trigonal Ag₂Pt₃ (P3̄m1, #164) / MS0 / conventional cell volume 76.89 Å³ / number of atoms in the cell 5
t-hafnium oxide / DFT-PBE / unit cell volume (6 atoms) 66.78 Å³
rhombohedral Bi₃SbTe₆ (R3m, #160) / PBE+D3(BJ) / volume of the conventional unit cell (hexagonal axes, Z = 3) 992.4 Å³
Hf3Si2 (P4/mbm) / PET-MAD (a learned potential that was trained on r²SCAN), at its own relaxed structure and not DFT's / volume of the conventional unit cell (Z = 2) 179.4 Å³
tetragonal MoTa₅ (P4/mmm, #123) / DFT-PBEsol / unit-cell volume 103.2 Å³ / number of atoms in the cell 6 / volume per atom 17.20 Å³
rhombohedral CuGe₆₄ (R3̄m, #166) / DFT-PBEsol / cell volume V (hexagonal axes, Z = 3) 4432 Å³ / volume per atom 22.73 Å³
tetragonal In₄Pd (P4/nbm, #125) / DFT-PBEsol / unit-cell volume (Z = 2) 228.6 Å³ / volume per atom 22.86 Å³
cubic ordered Si₀.₇₅Sn₀.₂₅ (Fm3̄m, #225) / DFT-PBEsol / volume of the unit cell 280.7 Å³ / number of atoms in the cell 16 / volume per atom 17.54 Å³
TlYTe2 (R-3m) / r²SCAN+rVV10 / unit cell volume (hexagonal axes, 12 atoms) 411.1 Å³
monoclinic PdSi₇O₁₆ (C2, #5) / DFT (r2SCAN) / unit cell volume 725.3 Å³ / number of formula units Z 2
Be8Hf9Te8 (Pmm2) / r²SCAN+rVV10 / unit cell volume 505.8 Å³ / number of formula units Z 1
tetragonal PdSrF₄ (I4/mcm, #140) / DFT (r2SCAN) / volume of the conventional unit cell (Z = 4) 362.6 Å³ / volume per atom 15.11 Å³